First-principles data

crystal & space group & theory & remark & result \\
\hline
diiron trioxide (Fe$_{2}$O$_{3}$) & R$\bar{3}$c, No. 167 & GGA-PBEsol & - & unit cell volume (hexagonal axes, 30 atoms) 257.0 Å³; volume per atom 8.566 Å³ \\
B2 NiGa & Pm-3m & r2SCAN meta-GGA & - & unit cell volume (Z = 1) 23.84 Å³ \\
C12H14Cl4N2Pt & P-1 & r²SCAN+rVV10 & - & unit cell volume 355.1 Å³; number of formula units Z 1 \\
MgMnSSe & Pmm2, No. 25 & PW91+U & not the ground state & unit cell volume (4 atoms) 100.4 Å³ \\
Ni$_{4}$RuBe$_{4}$Te & P4/nmm, No. 129 & r2SCAN meta-GGA & - & unit cell volume (Z = 2) 236.4 Å³ \\
PtI$_{2}$Br & C2/c, No. 15 & PET-OMat-S+D3(BJ) (machine-learned potential) & - & unit cell volume (32 atoms) 984.1 Å³ \\
LuBeSi & P6$_{3}$/mmc, No. 194 & GGA-PBE & - & unit cell volume 97.98 Å³; number of atoms in the cell 6 \\
ScRh3Ge2 & P63/mmc & r2SCAN meta-GGA & - & unit cell volume 181.7 Å³; number of formula units Z 2; volume per atom 15.14 Å³ \\
MgSn$_{5}$O$_{6}$ & Cm, No. 8 & r²SCAN+D3(BJ) & - & unit cell volume 407.4 Å³; number of formula units Z 2 \\
NiAs-type PtSn & P63/mmc & HISS & - & unit cell volume (Z = 2) 79.66 Å³ \\
SnSi5C6 & P3m1 & GGA-PBEsol & - & unit cell volume 135.1 Å³; number of atoms in the cell 12; volume per atom 11.26 Å³ \\
CdCuAl4O8 & F-43m & GGA-PBEsol & - & unit cell volume 562.2 Å³; number of atoms in the cell 56 \\
IrNiSi$_{2}$ & Pmc2$_{1}$, No. 26 & GGA-PBE & - & unit cell volume 107.2 Å³; number of atoms in the cell 8 \\
MnCo7 & Im-3m & GGA-PBEsol & - & unit cell volume (16 atoms) 172.6 Å³; volume per atom 10.79 Å³ \\
TiNiBe$_{4}$ & F$\bar{4}$3m, No. 216 & r2SCAN meta-GGA & - & unit cell volume (Z = 4) 231.1 Å³ \\
Cu$_{4}$InBi & P$\bar{6}$m2, No. 187 & PET-OMat-S (machine-learned potential) & - & unit cell volume 102.6 Å³; number of formula units Z 1 \\
BaSrZrTiO$_{6}$ & P4mm, No. 99 & r2SCAN meta-GGA & - & unit cell volume 135.2 Å³; number of formula units Z 1; volume per atom 13.52 Å³ \\
Mg$_{3}$PdAu$_{5}$Zn$_{3}$ & Imm2, No. 44 & CHGNet 0.3.0 (machine-learned potential) & - & unit cell volume (24 atoms) 402.6 Å³ \\
Zn$_{2}$PN$_{3}$ & Cmce, No. 64 & PET-OMAD-S (machine-learned potential) & - & unit cell volume (Z = 8) 480.7 Å³ \\
Bi$_{3}$AlIn$_{2}$ & Cm & HSE06 hybrid DFT & - & unit cell volume 340.7 Å³; number of atoms in the cell 12; volume per atom 28.39 Å³ \\
Mo$_{2}$CoNiP$_{2}$ & P$\bar{6}$2m, No. 189 & SevenNet-l3i5 (machine-learned potential) & - & unit cell volume 221.9 Å³; number of atoms in the cell 18 \\
CaRu$_{2}$O$_{5}$ & Pbam, No. 55 & r2SCAN meta-GGA & - & unit cell volume 368.6 Å³; number of atoms in the cell 32 \\
Ti$_{4}$ZnBi$_{2}$ & I4/mcm, No. 140 & r2SCAN meta-GGA & - & unit cell volume 565.9 Å³; number of atoms in the cell 28 \\
Sc$_{3}$VN$_{4}$ & P2/c, No. 13 & MACE-MPA-0 (machine-learned potential) & - & unit cell volume 169.9 Å³; number of formula units Z 2 \\